Computed values

crystal, space group, method, remark, result
CaPt₂Al, Pmmn, r2SCAN, -, convex hull distance ΔE_hull 135 meV/atom; cohesive energy 5.26 eV per atom; N(E_F) 0.29 per eV per atom; bare Sommerfeld coefficient 2.76 mJ/(mol K²); calculated density 9.41 g/cm^3; formation energy with SOC -0.962 eV per atom
Pt4SiB, C2/m, r2SCAN, -, convex hull distance ΔE_hull 24 meV/atom; cohesive energy 6.10 eV per atom; N(E_F) 0.13 per eV per atom; bare Sommerfeld coefficient 1.80 mJ/(mol K²); calculated density 15.98 g/cm^3; formation energy with SOC -0.472 eV per atom
Y₂Fe₂Sn₂C, C2/m, r2SCAN, -, convex hull distance ΔE_hull 72 meV/atom; cohesive energy 4.95 eV per atom; N(E_F) 0.33 per eV per atom; bare Sommerfeld coefficient 5.46 mJ/(mol K²); calculated density 6.67 g/cm^3; formation energy with SOC -0.417 eV per atom
Ca₃Pt₄Si₄, Immm, r2SCAN, -, convex hull distance ΔE_hull 18 meV/atom; cohesive energy 5.36 eV per atom; N(E_F) 0.38 per eV per atom; bare Sommerfeld coefficient 9.8 mJ/(mol K²); calculated density 7.97 g/cm^3; formation energy with SOC -1.009 eV per atom
Ce2PI2, P-3m1, r2SCAN+rVV10, -, convex hull distance ΔE_hull 0.0 meV/atom; cohesive energy 4.74 eV per atom; N(E_F) 0.45 per eV per atom; bare Sommerfeld coefficient 5.25 mJ/(mol K²); calculated density 5.50 g/cm^3; formation energy with SOC -1.700 eV per atom
HoNiSn, Pnma, r2SCAN, 4f levels left out, convex hull distance ΔE_hull 0.0 meV/atom; N(E_F) 0.52 per eV per atom; bare Sommerfeld coefficient 3.69 mJ/(mol K²); calculated density 9.54 g/cm^3; formation energy with SOC -0.712 eV per atom
HfRh₄In₃, I4/mmm, r2SCAN, -, convex hull distance ΔE_hull 0.0 meV/atom; cohesive energy 5.12 eV per atom; N(E_F) 0.37 per eV per atom; bare Sommerfeld coefficient 7.04 mJ/(mol K²); calculated density 11.72 g/cm^3; formation energy with SOC -0.705 eV per atom
CaEuPb2, P4/mmm, r2SCAN, -, convex hull distance ΔE_hull 2 meV/atom; cohesive energy 3.16 eV per atom; N(E_F) 0.41 per eV per atom; bare Sommerfeld coefficient 3.84 mJ/(mol K²); calculated density 8.29 g/cm^3; formation energy with SOC -0.710 eV per atom